DFT results

Task: estimate the r2SCAN+rVV10 result for CdAs2 [Pna2_1, orthorhombic] (at a temperature of 600 K).
Answer: frequency ω at which the normalized cumulative κ_L reaches 50% 25 cm^-1 and frequency ω at which the normalized cumulative κ_L reaches 90% 80 cm^-1

Task: estimate the DFT (r2SCAN) result for K2ZrSi3O9 [P6_3/m, hexagonal].
Answer: Fröhlich coupling constant α for electrons 3.10, electron-polaron binding energy E_b 187 meV, e⁻ polaron eff. mass 1.0 m_e, Fröhlich α (holes) 10.7 and mean longitudinal optical phonon energy 58 meV

Q: What does DFT (r2SCAN) give for an ordered Sc0.5Al0.5N(100) slab [Pmc2_1, orthorhombic] (ScN-terminated, with AlN beneath, from the bulk band edges)?
A: The surface electron affinity χ is -0.12 eV.

Q: What does hybrid DFT (HSE06) give for α-ThSi2-type LaGe2 ([001] axis strained uniaxially by +1.5%)?
A: The lowest optical-branch frequency at the BZ center (negative for an imaginary mode) is 60.29 cm^-1.

Task: estimate the DFT (r2SCAN) result for 155Gd Mössbauer spectroscopy of GdMgPd [P-62m, hexagonal].
Answer: Gd Mössbauer isomer shift with respect to a source in SmPd3 0.20 mm/s, Gd Mössbauer quadrupole coupling constant e²qQ 1.55 mm/s, zz component of the Gd electric-field-gradient tensor in its principal axis system 3.52 ×10²¹ V/m² and EFG asymmetry (Gd) 0.08

Q: What does vdW-DF2 give for LaInS2 [R3m, rhombohedral]?
A: The m_e* is 2.59 m_e.

Q: What does DFT (r2SCAN) give for Li2ZnW2O8 [P-1, triclinic]?
A: The electron occupation of the 3d subshell per zinc atom is 9.9, the occupied Zn 3d band center relative to the valence band maximum is -4.11 eV, the electron occupation of the 5d subshell per tungsten atom is 3.1, the occupied W 5d band center relative to the valence band maximum is -4.29 eV, the electron occupation of the 2p subshell per oxygen atom is 4.9 and the occupied O 2p band center relative to the valence band maximum is -2.62 eV.

Q: What does hybrid DFT (HSE06) give for SnSe2 [P-3m1]?
A: The theoretical fundamental gap including SOC is 1.28 eV.
Experiment gives it a band gap of 1.03 eV (n-type).

Q: What does DFT (r2SCAN) give for ordered MgSe0.5S0.5 [I-42d, tetragonal]?
A: The total magnetic moment per atom is 0.00 μ_B/atom.

Q: What does rVV10 give for BiAs7S12 [Pm] (+1.6% biaxial strain in the (010) plane)?
A: The average volume per atom is 23.8 A^3/atom.

Q: What does r2SCAN with HSE06 band edges give for a Cd interstitial in CdSO4·H2O [P2_1/c, monoclinic] (growth conditions most conducive to defect formation)?
A: The formation energy (E_F = E_g/2) is 1.70 eV.

Q: What does HSE06 + SOC give for n-type carriers in MgIn2Se4 [R-3m, rhombohedral]?
A: The S (300 K, doping 1e+18 cm⁻³) is -248 μV K⁻¹, the S (300 K, doping 1e+19 cm⁻³) is -91 μV K⁻¹ and the S (300 K, doping 1e+20 cm⁻³) is -24 μV K⁻¹.

Task: estimate the r2SCAN+rVV10 result for cubic GeTe(100) covered by orthorhombic SrNbO3(010) (remark: this method failed a lab check: work of separation).
Answer: ideal work of separation (W_sep) 1.04 J/m^2

Q: What does DFT (r2SCAN) give for Nb6SnBi [Pm-3, cubic]?
A: The Re(ε) at 633 nm is 2.3 and the imaginary relative permittivity (2nk) at 633 nm is 27.

Task: estimate the r2SCAN+rVV10 with HSE06 band edges result for a tetragonal Mo2B(001)/cubic Si(100) stack (remark: this method failed a lab check: a barrier's change between two metals on one substrate).
Answer: barrier height Φ_Bn 0.560 eV and barrier height Φ_Bp 0.555 eV

Task: estimate the DFT (r2SCAN) result for a neutral vacancy on the O sublattice (2-fold site) in K2Pb2Ge2O7 [P-3, trigonal] (26-site supercell).
Answer: theoretical width of the largest electronic gap close to E_F 3.354 eV and theoretical E_gap (HOMO-LUMO) 3.354 eV

Task: estimate the DFT (r2SCAN) result for CsSiO6I [P312, trigonal].
Answer: lowest optical-branch frequency at the BZ center (negative for an imaginary mode) 54.64 cm^-1

Task: estimate the r2SCAN+rVV10 result for Rb2NpPuS4 [P2/m, monoclinic].
Answer: VBM offset between the two spin channels 2.28 eV and opposite-spin conduction band edge above the CBM 0.80 eV

Q: What does r2SCAN with HSE06 band edges give for an Al substitutional on Ge in Y3CuGeS7 [P6_3, hexagonal] (remark: further charges may be stable)?
A: The (-/0) defect level above the top of the valence band is 0.36 eV and the (-/0) defect level below the bottom of the conduction band is 2.50 eV.

Q: What does DFT (r2SCAN) give for SnGe4Se4Te [R3m] (+0.75% biaxial strain in the (0001) plane)?
A: The theoretical minimum direct energy gap is 0.608 eV.

Q: What does r2SCAN+rVV10 give for ThNI [P4/nmm, tetragonal]?
A: The K_0 is 39 GPa.

Q: What does DFT (r2SCAN) give for Sc2Mo4Co3C3 [C2/c, monoclinic]?
A: The theoretical E_gap is 0.00 eV.

Q: What does DFT (r2SCAN) give for CaSn5 [Cmmm, orthorhombic]?
A: The average volume per atom is 27.9 A^3/atom.

Q: What does r2SCAN + SOC give for p-type transport in 6R-CaGe2 (remark: The undoped crystal's own electrons and holes change the coefficient by 10 μV/K or more up to 10²⁰ per cm³ at 300 K, up to 10²⁰ at 600 K and up to 10²⁰ at 900 K, and the second set's often at heavier doping and lower temperature too. Those values, of which some even have their sign reversed, hang on the overlap, and on giving electrons and holes the same relaxation time. r2SCAN can close a real gap. HSE06 gives these bands no gap)?
A: The S (900 K, doping 1e+18 cm⁻³) is -74 μV K⁻¹, the S (900 K, doping 1e+19 cm⁻³) is -73 μV K⁻¹, the S (900 K, doping 1e+20 cm⁻³) is -62 μV K⁻¹ and the S (900 K, doping 1e+21 cm⁻³) is 28 μV K⁻¹.

Task: estimate the r2SCAN+rVV10 result for YGeTe4 [Cmc2_1, orthorhombic].
Answer: zz component of the Y electric-field-gradient tensor in its principal axis system -1.64 ×10²¹ V/m², EFG asymmetry (Y) 0.10, zz component of the Ge electric-field-gradient tensor in its principal axis system -6.34 ×10²¹ V/m², EFG asymmetry (Ge) 0.26, absolute value of eQV_zz/h at the germanium nucleus 30.0 MHz and highest Ge NQR frequency 4.98 MHz

Q: What does PBE0 give for the Zr-Sr pair (Zr_Hf–Sr_Hf) in o-HfO2 [Pca2_1, orthorhombic] (remark: the host may rearrange around Sr_Hf–Zr_Hf(+2); the host may rearrange around Sr_Hf(+2))?
A: The E_bind for Sr_Hf•• + Zr_Hf× → (Sr_Hf-Zr_Hf)•• (positive if bound) is 0.02 eV.

Task: estimate the DFT (r2SCAN) result for K4NaCd3F12 [Im-3m, cubic].
Answer: T_ord (mean field) 134 K

Task: estimate the DFT (r2SCAN) result for SnTeO4 [Pnc2, orthorhombic].
Answer: hull distance 119 meV atom⁻¹, E_coh per atom 4.17 eV/atom, density 6.45 g cm⁻³ and heat of formation with spin-orbit effects included -1.340 eV/atom

Q: What does MACE-MPA-0 (machine-learned potential) give for CuCdZn2O4 [P3m1] (remark: without LO-TO splitting)?
A: The highest optical phonon frequency at Γ is 485 cm^-1.

Task: estimate the r2SCAN+U and PBEsol+U result for PtCrSbO6 [P4_2nm, tetragonal].
Answer: high-frequency dielectric constant ε_∞ 6.71, lattice contribution to the permittivity ε_latt 4.75, refr. index 2.59, birefringence δ 0.233, below-gap reflectance 0.196 and clamped-ion polarisability 15.3 Å³ per formula unit

Q: What does DFT (r2SCAN) give for Ba3F8 [Cm, monoclinic]?
A: The m_e* is 33.00 m_e.

Q: What does DFT (LDA) give for FeNb2S6 [Cc, monoclinic]?
A: The total magnetic moment per atom is 0.08 μ_B/atom.